When Pb2ZnSeTe2 (P-3m1) is calculated with PBE, the unit-cell volume (Z = 1) is 177.7 Å³. We ran HSE06 on orthorhombic Fe2InB2 (Cmmm, no. 65) (remark: not the ground state) and found that its unit-cell volume is 105.7 Å³ and its number of atoms in the cell is 10. We ran r2SCAN-L on LaRhP (P-6m2) and found that its unit-cell volume (Z = 1) is 62.31 Å³ and its volume per atom is 20.77 Å³. When trigonal BiZrTaO6 (P-31c, no. 163) is calculated with r2SCAN, the unit-cell volume is 248.6 Å³, the number of formula units Z is 2 and the volume per atom is 13.81 Å³. We ran LDA on monoclinic InAl3P2SbAs (Cm, no. 8) and found that its unit-cell volume (16 atoms) is 377.4 Å³. We ran MACE-MPA-0 (machine-learned potential) on hexagonal Fe2Mo (P63/mmc, no. 194) and found that its unit-cell volume (12 atoms) is 146.7 Å³. We ran r2SCAN+U on monoclinic LiAc3V2O9 (C2, no. 5) and found that its unit-cell volume is 367.2 Å³, its number of formula units Z is 2 and its volume per atom is 12.24 Å³. When Ge6SSe2Te3 (C2/m) is calculated with PBEsol, the unit-cell volume (24 atoms) is 551.8 Å³.